[r2SCAN+U] Cu₇V₁₂O₃₃ (space group P-1, triclinic): volume of the unit cell (Z = 1) = 594.9 Å³, volume per atom = 11.44 Å³
[GGA-PBEsol] YInGa₃Al₃N₈ (space group Pm, monoclinic): volume of the unit cell = 195.7 Å³, number of atoms in the cell = 16
[GGA-PBE] HfZrO4 (space group P-4m2): volume of the unit cell (6 atoms) = 68.38 Å³
[rev-vdW-DF2] Hf₂Zr₂Se₄Te₃S (space group Cm, monoclinic): volume of the unit cell (24 atoms) = 643.8 Å³
[HSE] HfV₅ (space group Cmmm, orthorhombic): volume of the unit cell (12 atoms) = 176.0 Å³
[r²SCAN] VW₄C₅ (space group P-6m2, hexagonal): volume of the unit cell (Z = 1) = 102.1 Å³
[MACE-MPA-0 (machine-learned potential)] LaFe₂Pb (space group P6₃/mmc, hexagonal): volume of the unit cell (Z = 2) = 181.3 Å³
[r²SCAN] LaNi₂In (space group R-3m, rhombohedral): volume of the unit cell (hexagonal axes) = 241.0 Å³, number of formula units Z = 3
[r2SCAN+rVV10] CuMnOF2 (space group P1): volume of the unit cell = 124.5 Å³, number of formula units Z = 2
[r²SCAN] RuIrSn6 (space group P-1): volume of the unit cell (80 atoms) = 1802 Å³, volume per atom = 22.52 Å³
[r2SCAN+rVV10] NiTa₂P₃F₃ (space group Cm, monoclinic): volume of the unit cell = 289.6 Å³, number of formula units Z = 2, volume per atom = 16.09 Å³
[r2SCAN+D3(BJ)] C₆H₁₄As₄O₄Te₂ (space group P-1, triclinic): volume of the unit cell (30 atoms) = 443.8 Å³
[r²SCAN] Ca2In2O5 (space group Pnma): volume of the unit cell (Z = 4) = 510.8 Å³, volume per atom = 14.19 Å³
[HSE] NiV2O6 (space group P-1): volume of the unit cell (27 atoms) = 296.2 Å³
[r2SCAN+D3(BJ)] C₁₀H₇F₂N₃O (space group P-1, triclinic): volume of the unit cell (46 atoms) = 456.0 Å³
[r2SCAN0] Sr₈Ca₇CrO₁₆ (space group P-1, triclinic): volume of the unit cell = 484.2 Å³, number of formula units Z = 1
[HSE] HfRh₅ (space group Cmmm, orthorhombic): volume of the unit cell (12 atoms) = 173.8 Å³, volume per atom = 14.49 Å³
[r2SCAN+rVV10] Cs₂AgNbS₄ (space group Fddd, orthorhombic): volume of the unit cell = 2000 Å³, number of atoms in the cell = 64, volume per atom = 31.25 Å³
[r²SCAN] Mg₂OS (space group I-42d, tetragonal): volume of the unit cell = 262.0 Å³, number of formula units Z = 4
[PW91] MgCd₂S₃ (space group P3m1, trigonal): volume of the unit cell (6 atoms) = 149.0 Å³
[r²SCAN] Ta3VSb12O32 (space group P1): volume of the unit cell = 631.7 Å³, number of formula units Z = 1
[r²SCAN] InGa₃BBi₅ (space group R3m, rhombohedral): volume of the unit cell (hexagonal axes) = 931.5 Å³, number of formula units Z = 3
[r2SCAN+D4] C15 ZrMo₂ (space group Fd-3m, cubic): volume of the unit cell = 436.1 Å³, number of atoms in the cell = 24
[GGA-PBEsol] MoSi₅Ge₆ (space group P3m1, trigonal): volume of the unit cell = 256.2 Å³, number of formula units Z = 1